First-principles data

Q: What does r2SCAN give for KNa2BN2 in I4/mmm?
A: The electrons per atom (filled shells, K 3p) is 6.0, the band centre from the valence band top (filled shells, K 3p) is -14.22 eV, the electrons per atom (filled shells, B 2p) is 1.6, the band centre from the valence band top (filled shells, B 2p) is -2.71 eV, the electrons per atom (filled shells, N 2p) is 4.5 and the band centre from the valence band top (filled shells, N 2p) is -1.92 eV.

Q: What does r2SCAN+rVV10 give for MnSb₄S₇ in C2/m?
A: The electrons per atom (filled shells, Mn 3d) is 5.3, the band centre from the valence band top (filled shells, Mn 3d) is -3.05 eV, the electrons per atom (filled shells, Sb 5s) is 1.9, the band centre from the valence band top (filled shells, Sb 5s) is -8.55 eV, the electrons per atom (filled shells, Sb 5p) is 2.3 and the electrons per atom (filled shells, S 3p) is 4.7.

Task: estimate the r2SCAN result for AuAsF₆ in C2/c.
Answer: electrons per atom (filled shells, Au 5d) 9.7, band centre from the valence band top (filled shells, Au 5d) -0.71 eV, electrons per atom (filled shells, As 4s) 0.6, band centre from the valence band top (filled shells, As 4s) -11.25 eV, electrons per atom (filled shells, As 4p) 0.9 and band centre from the valence band top (filled shells, As 4p) -7.46 eV

Task: estimate the r2SCAN result for Ru₄YSb₁₂ in Im3̄.
Answer: electrons per atom (filled shells, Sb 5p) 3.2 and band centre from the Fermi level (filled shells, Sb 5p) -2.79 eV

Q: What does r2SCAN give for GaSc₆Te₃S₂ in C2/m?
A: The electrons per atom (filled shells, Sc 3d) is 1.9, the band centre from the Fermi level (filled shells, Sc 3d) is -2.75 eV, the electrons per atom (filled shells, Ga 4s) is 1.3, the band centre from the Fermi level (filled shells, Ga 4s) is -6.55 eV, the electrons per atom (filled shells, Ga 4p) is 2.8 and the band centre from the Fermi level (filled shells, Ga 4p) is -1.68 eV.

Task: estimate the r2SCAN result for ZrNi₂Ge in Cmcm.
Answer: electrons per atom (filled shells, Ni 3d) 8.8, band centre from the Fermi level (filled shells, Ni 3d) -2.15 eV, electrons per atom (filled shells, Zr 4d) 3.1, band centre from the Fermi level (filled shells, Zr 4d) -2.60 eV, electrons per atom (filled shells, Ge 4s) 1.4 and band centre from the Fermi level (filled shells, Ge 4s) -9.66 eV

Task: estimate the r2SCAN result for pyrochlore Ir₂Pr₂O₇.
Answer: electrons per atom (filled shells, Pr 5d) 1.2, band centre from the Fermi level (filled shells, Pr 5d) -4.69 eV, electrons per atom (filled shells, Ir 5d) 6.7, band centre from the Fermi level (filled shells, Ir 5d) -3.24 eV, electrons per atom (filled shells, O 2p) 4.9 and band centre from the Fermi level (filled shells, O 2p) -4.40 eV

Task: estimate the r2SCAN result for HfUK₂N₄ in P2/m.
Answer: electrons per atom (filled shells, Hf 5d) 2.0, band centre from the valence band top (filled shells, Hf 5d) -2.73 eV, electrons per atom (filled shells, N 2p) 4.0 and band centre from the valence band top (filled shells, N 2p) -2.16 eV

Task: estimate the r2SCAN result for CoMo₂B₂ in P4/mbm.
Answer: electrons per atom (filled shells, Mo 4d) 5.2, band centre from the Fermi level (filled shells, Mo 4d) -3.72 eV, electrons per atom (filled shells, Co 3d) 7.7, band centre from the Fermi level (filled shells, Co 3d) -2.87 eV, electrons per atom (filled shells, B 2p) 2.5 and band centre from the Fermi level (filled shells, B 2p) -4.88 eV

Q: What does r2SCAN give for SnPt₄Ba₂Ge₃ in P4̄m2?
A: The electrons per atom (filled shells, Sn 5p) is 2.8, the band centre from the Fermi level (filled shells, Sn 5p) is -3.30 eV, the electrons per atom (filled shells, Ge 4s) is 1.6, the band centre from the Fermi level (filled shells, Ge 4s) is -8.71 eV, the electrons per atom (filled shells, Ge 4p) is 3.0 and the band centre from the Fermi level (filled shells, Ge 4p) is -3.47 eV.

Task: estimate the r2SCAN result for AlPtLaN in P4/nmm.
Answer: electrons per atom (filled shells, Al 3p) 1.8, band centre from the Fermi level (filled shells, Al 3p) -3.81 eV, electrons per atom (filled shells, N 2p) 4.1 and band centre from the Fermi level (filled shells, N 2p) -3.27 eV

Q: What does r2SCAN give for Ga₂MnHf in Pnma?
A: The electrons per atom (filled shells, Ga 4p) is 2.3 and the band centre from the Fermi level (filled shells, Ga 4p) is -3.35 eV.

Q: What does r2SCAN+rVV10 give for Ba5SnI4 in I4/m?
A: The electrons per atom (filled shells, Ba 5p) is 6.0, the band centre from the Fermi level (filled shells, Ba 5p) is -14.99 eV, the electrons per atom (filled shells, Sn 5s) is 1.7, the band centre from the Fermi level (filled shells, Sn 5s) is -6.66 eV, the electrons per atom (filled shells, Sn 5p) is 4.5 and the band centre from the Fermi level (filled shells, Sn 5p) is -1.24 eV.

Q: What does r2SCAN+rVV10 give for Ba6Sb2PS in P21/c?
A: The electrons per atom (filled shells, Ba 5p) is 6.0, the band centre from the Fermi level (filled shells, Ba 5p) is -14.41 eV, the electrons per atom (filled shells, Sb 5s) is 1.8, the band centre from the Fermi level (filled shells, Sb 5s) is -8.80 eV, the electrons per atom (filled shells, Sb 5p) is 4.9 and the band centre from the Fermi level (filled shells, Sb 5p) is -2.00 eV.

Q: What does r2SCAN give for SnBaLiNa in F4̄3m?
A: The electrons per atom (filled shells, Ba 5p) is 6.0, the band centre from the Fermi level (filled shells, Ba 5p) is -14.36 eV, the electrons per atom (filled shells, Sn 5s) is 1.7, the band centre from the Fermi level (filled shells, Sn 5s) is -6.69 eV, the electrons per atom (filled shells, Sn 5p) is 4.3 and the band centre from the Fermi level (filled shells, Sn 5p) is -1.33 eV.

Task: estimate the r2SCAN result for AlKP₄O₁₂ in C2/m.
Answer: electrons per atom (filled shells, O 2p) 5.0 and band centre from the valence band top (filled shells, O 2p) -3.26 eV

Task: estimate the r2SCAN result for PdCu₂GeSe₄ in I4̄2m.
Answer: electrons per atom (filled shells, Ge 4p) 2.2, electrons per atom (filled shells, Se 4p) 4.5 and band centre from the Fermi level (filled shells, Se 4p) -3.84 eV

Q: What does r2SCAN+rVV10 give for AgTe5 in Cmcm?
A: The electrons per atom (filled shells, Ag 4d) is 9.8, the band centre from the Fermi level (filled shells, Ag 4d) is -4.58 eV, the electrons per atom (filled shells, Te 5s) is 1.9, the band centre from the Fermi level (filled shells, Te 5s) is -11.47 eV, the electrons per atom (filled shells, Te 5p) is 4.1 and the band centre from the Fermi level (filled shells, Te 5p) is -3.20 eV.

Q: What does r2SCAN give for Nb₄Ti₃Ba₂O₁₈ in P2₁/c?
A: The electrons per atom (filled shells, Ba 5p) is 5.9, the band centre from the valence band top (filled shells, Ba 5p) is -10.14 eV, the electrons per atom (filled shells, Ti 3d) is 1.9, the band centre from the valence band top (filled shells, Ti 3d) is -2.82 eV, the electrons per atom (filled shells, Nb 4d) is 2.5 and the band centre from the valence band top (filled shells, Nb 4d) is -3.43 eV.

Q: What does r2SCAN give for ZnPt₃Y₂Si₄ in P4̄m2?
A: The electrons per atom (filled shells, Y 4d) is 2.2, the band centre from the Fermi level (filled shells, Y 4d) is -2.90 eV, the electrons per atom (filled shells, Pt 5d) is 9.0, the band centre from the Fermi level (filled shells, Pt 5d) is -4.67 eV, the electrons per atom (filled shells, Zn 3d) is 9.9 and the band centre from the Fermi level (filled shells, Zn 3d) is -7.87 eV.

Task: estimate the r2SCAN result for Mn₄Sb₃Te in P6̄m2.
Answer: electrons per atom (filled shells, Mn 3d) 5.5, band centre from the Fermi level (filled shells, Mn 3d) -3.61 eV, electrons per atom (filled shells, Sb 5s) 1.8, band centre from the Fermi level (filled shells, Sb 5s) -9.71 eV, electrons per atom (filled shells, Sb 5p) 3.9 and band centre from the Fermi level (filled shells, Sb 5p) -3.19 eV

Task: estimate the r2SCAN result for La2Cu4Zn3In in P-4m2.
Answer: electrons per atom (filled shells, La 5d) 2.5, band centre from the Fermi level (filled shells, La 5d) -2.20 eV, electrons per atom (filled shells, La 4f) 0.2, band centre from the Fermi level (filled shells, La 4f) -1.63 eV, electrons per atom (filled shells, Cu 3d) 9.7 and band centre from the Fermi level (filled shells, Cu 3d) -3.14 eV

Q: What does r2SCAN give for Hf2Co2Ir2GaAl in P-4m2?
A: The electrons per atom (filled shells, Hf 5d) is 3.1, the band centre from the Fermi level (filled shells, Hf 5d) is -3.25 eV, the electrons per atom (filled shells, Co 3d) is 7.8, the band centre from the Fermi level (filled shells, Co 3d) is -2.20 eV, the electrons per atom (filled shells, Ir 5d) is 8.0 and the band centre from the Fermi level (filled shells, Ir 5d) is -3.40 eV.

Q: What does r2SCAN give for Ba2MgSn6 in P-3m1?
A: The electrons per atom (filled shells, Ba 5p) is 6.0, the band centre from the Fermi level (filled shells, Ba 5p) is -14.26 eV, the electrons per atom (filled shells, Sn 5s) is 1.6, the band centre from the Fermi level (filled shells, Sn 5s) is -7.21 eV, the electrons per atom (filled shells, Sn 5p) is 3.0 and the band centre from the Fermi level (filled shells, Sn 5p) is -2.74 eV.

Q: What does r2SCAN+rVV10 give for RbCdI₃·H₂O in Cc?
A: The electrons per atom (filled shells, Rb 4p) is 6.0, the band centre from the valence band top (filled shells, Rb 4p) is -9.46 eV, the electrons per atom (filled shells, Cd 4d) is 10, the band centre from the valence band top (filled shells, Cd 4d) is -7.54 eV, the electrons per atom (filled shells, O 2p) is 5.0 and the band centre from the valence band top (filled shells, O 2p) is -4.49 eV.

Task: estimate the r2SCAN result for In₃AgPd₂La₃ in P6̄2m.
Answer: electrons per atom (filled shells, La 5d) 2.1, band centre from the Fermi level (filled shells, La 5d) -2.08 eV, electrons per atom (filled shells, La 4f) 0.2, band centre from the Fermi level (filled shells, La 4f) -1.55 eV, electrons per atom (filled shells, Pd 4d) 9.2 and band centre from the Fermi level (filled shells, Pd 4d) -3.16 eV

Q: What does r2SCAN+rVV10 give for GaK₂As₂ in P2₁/c?
A: The electrons per atom (filled shells, K 3p) is 6.0, the band centre from the valence band top (filled shells, K 3p) is -14.47 eV, the electrons per atom (filled shells, Ga 4s) is 1.1, the band centre from the valence band top (filled shells, Ga 4s) is -6.73 eV, the electrons per atom (filled shells, Ga 4p) is 2.0 and the electrons per atom (filled shells, As 4s) is 1.6.

Task: estimate the r2SCAN result for RhNi₃ in C2/m.
Answer: electrons per atom (filled shells, Ni 3d) 8.8, band centre from the Fermi level (filled shells, Ni 3d) -2.27 eV, electrons per atom (filled shells, Rh 4d) 8.3 and band centre from the Fermi level (filled shells, Rh 4d) -3.20 eV

Task: estimate the r2SCAN result for Co₂CaSiAs in I4mm.
Answer: electrons per atom (filled shells, Co 3d) 8.0, band centre from the Fermi level (filled shells, Co 3d) -2.01 eV, electrons per atom (filled shells, Si 3p) 3.2, band centre from the Fermi level (filled shells, Si 3p) -3.63 eV, electrons per atom (filled shells, As 4s) 1.6 and band centre from the Fermi level (filled shells, As 4s) -12.15 eV

Task: estimate the r2SCAN result for In₃Ti₂Zr₄C₃ in C2/c.
Answer: electrons per atom (filled shells, In 5p) 2.3, band centre from the Fermi level (filled shells, In 5p) -2.40 eV, electrons per atom (filled shells, C 2p) 3.3 and band centre from the Fermi level (filled shells, C 2p) -3.28 eV

Task: estimate the r2SCAN result for G-phase Ta6Fe16Si7 in Fm-3m.
Answer: electrons per atom (filled shells, Ta 5d) 4.1, band centre from the Fermi level (filled shells, Ta 5d) -2.47 eV, electrons per atom (filled shells, Fe 3d) 6.8, band centre from the Fermi level (filled shells, Fe 3d) -2.69 eV, electrons per atom (filled shells, Si 3p) 3.2 and band centre from the Fermi level (filled shells, Si 3p) -4.54 eV

Task: estimate the r2SCAN result for CuPtMo₃N in P2₁3.
Answer: electrons per atom (filled shells, N 2p) 4.0 and band centre from the Fermi level (filled shells, N 2p) -6.37 eV